{"formula": "Ba-Rh-Pb-Bi compound BaRh₃PbBi₂", "sg": "R3̄m, no. 166", "xc": "r2SCAN", "volume of the unit cell (hexagonal axes, 21 atoms) [Å³]": 521.4, "volume per atom [Å³]": 24.83}
{"formula": "Pb₅SnS₅Te", "sg": "P3m1, no. 156", "xc": "MACE-MPA-0 (machine-learned potential)", "volume of the unit cell [Å³]": 352.8, "number of atoms in the cell": 12}
{"formula": "HfAu2In", "sg": "Fm-3m", "xc": "HSE06", "volume of the unit cell [Å³]": 306.5, "number of formula units Z": 4}
{"formula": "strontium cadmium oxide SrCdO₂", "sg": "P3₁21, no. 152", "xc": "r2SCAN", "volume of the unit cell [Å³]": 214.8, "number of formula units Z": 3}
{"formula": "Cu₄BiAs₂PS₄", "sg": "Pm, no. 6", "xc": "PBEsol", "volume of the unit cell (Z = 1) [Å³]": 234.2}
{"formula": "tantalum niobium silicide TaNbSi", "sg": "Pnma, no. 62", "xc": "PBE", "volume of the unit cell [Å³]": 199.0, "number of atoms in the cell": 12, "volume per atom [Å³]": 16.58}
{"formula": "In2GeSe", "sg": "I-42d", "xc": "r²SCAN+rVV10", "volume of the unit cell (16 atoms) [Å³]": 466.9}
{"formula": "Bi₂InPSe₃", "sg": "P3m1, no. 156", "xc": "rev-vdW-DF2", "volume of the unit cell (Z = 1) [Å³]": 199.7, "volume per atom [Å³]": 28.53}
{"formula": "In₂Al₅P₃As₄", "sg": "R3m, no. 160", "xc": "r2SCAN", "volume of the unit cell (hexagonal axes) [Å³]": 980.0, "number of formula units Z": 3}
{"formula": "CuInXeBr₄", "sg": "P2/c, no. 13", "xc": "r²SCAN+rVV10", "volume of the unit cell (14 atoms) [Å³]": 510.7}
{"formula": "bismuth magnesium oxide BiMgO₃", "sg": "P2₁/c, no. 14", "xc": "r2SCAN", "volume of the unit cell (Z = 4) [Å³]": 256.0}
{"formula": "zinc vanadium oxide Zn₂VO₄", "sg": "P4₁22, no. 91", "xc": "r2SCAN", "volume of the unit cell (Z = 4) [Å³]": 295.4}
{"formula": "Nb2WMn", "sg": "P4/mmm", "xc": "r2SCAN", "volume of the unit cell [Å³]": 64.76, "number of formula units Z": 1, "volume per atom [Å³]": 16.19}
{"formula": "Rb₃La(PO₄)₂", "sg": "P3̄m1, no. 164", "xc": "r2SCAN", "volume of the unit cell [Å³]": 243.2, "number of formula units Z": 1}
{"formula": "rhodium tin antimonide Rh₆SnSb", "sg": "Fm3̄m, no. 225", "xc": "TPSS", "volume of the unit cell (Z = 4) [Å³]": 484.0, "volume per atom [Å³]": 15.13}
{"formula": "Ga3AlBSb5", "sg": "R3m", "xc": "PBEsol", "volume of the unit cell (hexagonal axes, Z = 3) [Å³]": 794.4}